Task: estimate the r²SCAN+rVV10 result for La5SbS4 (I4/mmm).
Answer: reflectance (450 nm) 23 %, reflectance (550 nm) 21 %, reflectance (633 nm) 20 % and reflectance (650 nm) 23 %

Task: estimate the GGA-PBEsol result for Co₂NiAgAl₄(100) surface (Cmmm) (film thickness 12.1 Å).
Answer: work function 4.1 eV

Task: estimate the r²SCAN+rVV10 and r²SCAN result for C₁₀H₂₄CdCl₂N₄S₂ (P1̄).
Answer: electron Frohlich coupling 7.21, hole Frohlich coupling 9.45 and mean longitudinal polar phonon 26 meV

Q: What does r²SCAN give for LaCuSi (Immm)?
A: The permittivity at 633 nm (ε1) is 6.0 and the permittivity at 633 nm (ε2) is 14.

Task: estimate the r²SCAN result for CaBiGaB₂O₇ (Cmm2) (calculated at 600 K).
Answer: lattice thermal conductivity (a) 1.4 W/(m K), lattice thermal conductivity (b) 1.5 W/(m K) and lattice thermal conductivity (c) 1.5 W/(m K)

Task: estimate the r²SCAN+rVV10 with HSE06 band edges result for the CsCl-type YbIn(110)/cubic GaP(110) interface (remark: this method failed a lab check: a barrier's change between two metals on one substrate).
Answer: electron barrier 1.03 eV and hole barrier 1.18 eV

Q: What does GGA-PBEsol give for AgCu₃Al₄ (Cmmm) (remark: without LO-TO splitting)?
A: The highest zone-center phonon frequency is 309 cm⁻¹.

Q: What does PBEsol + spin-orbit coupling give for zirconium silicon telluride (ZrSiTe) (P4/nmm)?
A: The highest phonon energy is 42 meV.